Crystal; Symmetry; Theory; Result
MoSTe; F-43m; DFT (PBE); cell volume V (48 atoms) 1114 Å³
ScAgCd2; Fm-3m; r2SCAN meta-GGA; "volume of the conventional unit cell (Z = 4) 314.6 Å³; volume per atom 19.66 Å³"